[rVV10] titanium monofluoride in #166, (0001) plane strained biaxially by +2%, remaining dimensions unchanged: lowest zone-centre optic mode frequency (negative when imaginary) = 143.9 cm⁻¹
[r2SCAN meta-GGA] Na2TlInF6 in R3, +3% shear strain between [0001] and [11-20]: lowest zone-centre optic mode frequency (negative when imaginary) = 51.10 cm⁻¹, average electronic part of the relative permittivity = 2.358, static refractive index n(0) averaged over directions = 1.536
[MACE-MPA-0 (machine-learned potential)] TiAgF6 in #2, under biaxial strain of +1% in the (001) plane: lowest zone-centre optic mode frequency (negative when imaginary) = 40.11 cm⁻¹
[r2SCAN meta-GGA] In2Al2NP3 in Pmm2, +1.5% uniaxial strain along [010]: lowest zone-centre optic mode frequency (negative when imaginary) = 72.20 cm⁻¹
[vdW-DF-cx] Sr2ZnAs2 in #156: lowest zone-centre optic mode frequency (negative when imaginary) = 61.65 cm⁻¹
[HSE06 hybrid DFT] HgScAu2Si2 in #187: lowest zone-centre optic mode frequency (negative when imaginary) = 65.22 cm⁻¹
[HSE06 hybrid DFT] TiRh3 in Pm-3m, +3% uniaxial strain along [001]: lowest zone-centre optic mode frequency (negative when imaginary) = 154.6 cm⁻¹
[DFT (PBEsol)] ScB4N5 in #119: lowest zone-centre optic mode frequency (negative when imaginary) = 41.44 cm⁻¹
[DFT (PBEsol)] Pd3PtAg2S6 in #164: lowest zone-centre optic mode frequency (negative when imaginary) = 59.84 cm⁻¹
[r2SCAN meta-GGA] inverse Heusler Fe2CoSi in F-43m, +0.75% biaxial strain in the (001) plane: lowest zone-centre optic mode frequency (negative when imaginary) = 267.1 cm⁻¹
[DFT (PBEsol)] K2ZnO2 in I4/mmm: lowest zone-centre optic mode frequency (negative when imaginary) = 80.52 cm⁻¹, average electronic part of the relative permittivity = 2.938, lattice thermal conductivity (κxx + κyy + κzz)/3 at 300 K = 3.118 W/m·K, κL perpendicular to c at 300 K = 2.645 W/m·K, c-axis lattice thermal conductivity at 300 K = 4.063 W/m·K, κl,avg (300 K, no isotope scattering) = 3.157 W/m·K
[r2SCAN meta-GGA] potassium lanthanum sulfide in #166: lowest zone-centre optic mode frequency (negative when imaginary) = 95.44 cm⁻¹, average electronic part of the relative permittivity = 4.350, static refractive index n(0) averaged over directions = 2.086, extraordinary minus ordinary refractive index = -0.264
[DFT (PBEsol)] Y5Ti3N8 in #166: lowest zone-centre optic mode frequency (negative when imaginary) = 98.02 cm⁻¹
[DFT (PBEsol)] V6WGe in Pm-3: lowest zone-centre optic mode frequency (negative when imaginary) = 124.6 cm⁻¹, EPC constant λ = 0.508, conduction-electron mean free path at 300 K = 2.212 nm
[HSE06 hybrid DFT] WMoN in P4/nmm, on the lattice of VMoN: lowest zone-centre optic mode frequency (negative when imaginary) = 117.4 cm⁻¹
[r2SCAN meta-GGA] CdCN2 in R-3m, -1.5% uniaxial strain along [11-20]: lowest zone-centre optic mode frequency (negative when imaginary) = 191.1 cm⁻¹, average electronic part of the relative permittivity = 4.150, static refractive index n(0) averaged over directions = 2.037
[DFT (PBEsol)] SrCaCu2 in Fm-3m: lowest zone-centre optic mode frequency (negative when imaginary) = 64.20 cm⁻¹, EPC constant λ = 0.467, conduction-electron mean free path at 300 K = 6.005 nm
[DFT (PBEsol)] Zr3Pt2 in #164: lowest zone-centre optic mode frequency (negative when imaginary) = 55.54 cm⁻¹
[DFT-LDA] Ge2SeTe in #160: lowest zone-centre optic mode frequency (negative when imaginary) = 59.32 cm⁻¹
[HSE06 hybrid DFT] Hf2Ti2O in #123, fixed Hf2Zr2O cell: lowest zone-centre optic mode frequency (negative when imaginary) = 30.61 cm⁻¹
[DFT (PBEsol)] Ru2CuAl3 in #65: lowest zone-centre optic mode frequency (negative when imaginary) = 132.1 cm⁻¹
[DFT (PBEsol)] InSn in #194: lowest zone-centre optic mode frequency (negative when imaginary) = 76.00 cm⁻¹
[SevenNet-0 (machine-learned potential)] K2NbRuO6 in Fm-3m: lowest zone-centre optic mode frequency (negative when imaginary) = 121.1 cm⁻¹
[r2SCAN meta-GGA] beta′-MoO3 in P21/c, +6.75% shear strain between [010] and [001]: lowest zone-centre optic mode frequency (negative when imaginary) = 52.74 cm⁻¹, average electronic part of the relative permittivity = 5.381, static refractive index n(0) averaged over directions = 2.320 [measured: unstrained MoO3 (Pnma): electronic permittivity = 5 (300 K, average over directions), refractive index = 2.3]
[vdW-DF3-opt2] KHTe in #11: lowest zone-centre optic mode frequency (negative when imaginary) = 25.10 cm⁻¹
[r2SCAN meta-GGA] Ca4La4IrRu in #139, under biaxial strain of +1% in the (001) plane: lowest zone-centre optic mode frequency (negative when imaginary) = -48.94 cm⁻¹
[PET-OMat-S+D3(BJ) (machine-learned potential)] Ga2TeSe in #186, under biaxial strain of -0.8% in the (0001) plane: lowest zone-centre optic mode frequency (negative when imaginary) = 17.32 cm⁻¹
[rVV10] SnSeTe in #186, fixed TiSeTe cell: lowest zone-centre optic mode frequency (negative when imaginary) = 11.77 cm⁻¹
[HISS+SOC] Ba2Cu in P-3m1: lowest zone-centre optic mode frequency (negative when imaginary) = 51.19 cm⁻¹
[DFT (PBEsol)] WAlC2 in #156: lowest zone-centre optic mode frequency (negative when imaginary) = 174.4 cm⁻¹
[r2SCAN meta-GGA] Er3InN in Pm-3m: lowest zone-centre optic mode frequency (negative when imaginary) = 97.47 cm⁻¹
[PET-MAD-S 1.6 (machine-learned potential)] Ag2ZnSiO4 in Pc, +1.5% biaxial strain in the (001) plane: lowest zone-centre optic mode frequency (negative when imaginary) = 42.50 cm⁻¹